DFT results

tetragonal YRh₄ZnIn₂(101) surface (space group P4/mmm, #123), a half-occupied layer of YZn termination above Rh by r2SCAN meta-GGA => outward shift δz of outer Zn atoms with respect to mid-slab -0.35 Å, outward shift δz of outer Y atoms with respect to mid-slab -0.06 Å